Simulation summary

At the PBEsol+D3 level, chalcopyrite CuAlSe2 shows a unit cell volume of 337.4 Å³ and a number of formula units Z of 4.
According to optB86b-vdW, Ga4TeSeS2 (P3m1, No. 156) has a unit cell volume of 196.3 Å³ and a number of atoms in the cell of 8.
At the optPBE-vdW level, Cu3Ti-type Cu3Sn shows a unit cell volume of 119.4 Å³, a number of formula units Z of 2 and a volume per atom of 14.92 Å³.
According to SevenNet-l3i5 (machine-learned potential), TaNb2Mo3Al2 (C2) has a unit cell volume (16 atoms) of 264.1 Å³.
At the r²SCAN level, ZrTaRu (I4mm) shows a unit cell volume of 106.1 Å³ and a number of formula units Z of 2.
At the HSE06 level, B25C6N25 (P-6m2, No. 187) shows a unit cell volume (56 atoms) of 604.8 Å³.
At the r²SCAN level, ScPd2Sn2 (Pmmn, No. 59) shows a unit cell volume (10 atoms) of 202.8 Å³.
According to HSE06+D3, rock-salt LaN has a unit cell volume of 143.0 Å³ and a number of atoms in the cell of 8.
At the r²SCANh level, KInTe2 (I4/mcm) shows a unit cell volume of 561.8 Å³ and a number of atoms in the cell of 16.
At the r²SCAN+rVV10 level, Ge9C (R3m, No. 160) shows a unit cell volume (hexagonal axes) of 614.9 Å³ and a number of atoms in the cell of 30.
According to PET-OMat-S+D3(BJ) (machine-learned potential), Cd3ZnSTe2Se (Pm) has a unit cell volume (8 atoms) of 232.4 Å³ and a volume per atom of 29.06 Å³.
At the r²SCAN level, PtGeO3 (R-3m, No. 166) shows a unit cell volume (hexagonal axes) of 361.8 Å³ and a number of atoms in the cell of 30.
According to r²SCAN, Cu4Zn2SnGeSe8 (C2) has a unit cell volume of 718.7 Å³ and a number of formula units Z of 2.
According to optB86b-vdW, alpha-SnSe (Pnma) has a unit cell volume of 216.2 Å³ and a number of formula units Z of 4.
According to r²SCAN, TaNbC (P3m1) has a unit cell volume (Z = 1) of 41.88 Å³.
According to r²SCAN+U, PbNiCo3O8 (C2/m) has a unit cell volume of 298.2 Å³ and a number of atoms in the cell of 26.
According to TM, Mg4AuCu (I422, No. 97) has a unit cell volume of 221.8 Å³, a number of atoms in the cell of 12 and a volume per atom of 18.48 Å³.
According to MEAM (force field), MnCoNi4 (Pmmm, No. 47) has a unit cell volume (6 atoms) of 67.33 Å³ and a volume per atom of 11.22 Å³.
At the r²SCAN+rVV10 level, YCo2Si2 (I4/mmm, No. 139) shows a unit cell volume (Z = 2) of 143.3 Å³.
At the r²SCAN level, La3Ni13B2 (P6/mmm, No. 191) shows a unit cell volume of 238.7 Å³ and a number of formula units Z of 1.
According to HSEsol, LiMgBS3 (Cc) has a unit cell volume of 453.8 Å³ and a number of atoms in the cell of 24.
At the PBEsol level, LiCo2Si (Fm-3m, No. 225) shows a unit cell volume (Z = 4) of 157.8 Å³.
According to PBEsol, SnS2 (Fm-3m, No. 225) has a unit cell volume (12 atoms) of 260.7 Å³.
At the PBEsol level, xenotime-type ScPO4 shows a unit cell volume (Z = 4) of 251.0 Å³ and a volume per atom of 10.46 Å³.